{"compound": "sodium chromite", "space_group": "C2/m, monoclinic", "method": "GGA-PBEsol", "volume of the unit cell [Å³]": 80.24, "number of atoms in the cell": 8, "volume per atom [Å³]": 10.03}
{"compound": "Cu₂MgTiO₄", "space_group": "P2/m, monoclinic", "method": "r2SCAN+U", "volume of the unit cell (Z = 1) [Å³]": 90.88}
{"compound": "PbFCl-type strontium fluorochloride", "method": "revPBE", "volume of the unit cell [Å³]": 128.3, "number of atoms in the cell": 6, "volume per atom [Å³]": 21.39}
{"compound": "Ba2Zn3Ga5", "space_group": "P-4m2", "method": "r2SCAN+rVV10", "volume of the unit cell [Å³]": 216.6, "number of formula units Z": 1}
{"compound": "NaLi₃Ca₄Tl₄Sn₄", "space_group": "P4̄3m, cubic", "method": "GGA-PBEsol", "volume of the unit cell [Å³]": 401.2, "number of formula units Z": 1, "volume per atom [Å³]": 25.07}
{"compound": "BaMgB₂O₅", "space_group": "C2, monoclinic", "method": "r2SCAN+D3(BJ)", "volume of the unit cell [Å³]": 232.1, "number of formula units Z": 2}
{"compound": "Ru₂NiSi₆", "space_group": "Immm, orthorhombic", "method": "SevenNet-l3i5 (machine-learned potential)", "volume of the unit cell (18 atoms) [Å³]": 256.9}
{"compound": "B3 magnesium sulfide", "method": "PET-OMat-S (machine-learned potential)", "volume of the unit cell [Å³]": 184.8, "number of atoms in the cell": 8}
{"compound": "CuFe₂CoNi", "space_group": "P4mm, tetragonal", "method": "GGA-PBEsol", "volume of the unit cell (10 atoms) [Å³]": 108.6}
{"compound": "MoIr3", "space_group": "P63/mmc", "method": "r2SCAN+SOC", "volume of the unit cell [Å³]": 115.1, "number of atoms in the cell": 8}
{"compound": "PtNi3Ge2Si2", "space_group": "Pm", "method": "MACE-MPA-0 (machine-learned potential)", "volume of the unit cell [Å³]": 109.5, "number of formula units Z": 1}
{"compound": "Lu₂CrO₆", "space_group": "I4̄2m, tetragonal", "method": "rev-vdW-DF2+U", "volume of the unit cell [Å³]": 233.4, "number of atoms in the cell": 18}
{"compound": "Rb₃FeS₃", "space_group": "P2₁/c, monoclinic", "method": "r2SCAN+rVV10", "volume of the unit cell [Å³]": 827.4, "number of atoms in the cell": 28}
{"compound": "Sr2MgTeO6", "space_group": "C2/m", "method": "optPBE-vdW", "volume of the unit cell (20 atoms) [Å³]": 258.1}
{"compound": "ordered GeS₀.₄Se₀.₆", "space_group": "R3̄m, rhombohedral", "method": "HSE", "volume of the unit cell (hexagonal axes) [Å³]": 634.2, "number of atoms in the cell": 30, "volume per atom [Å³]": 21.14}
{"compound": "CoRu₃Pd₄Si₄", "space_group": "I4̄2m, tetragonal", "method": "HSE12s", "remark": "doubtful", "volume of the unit cell [Å³]": 340.0, "number of formula units Z": 2}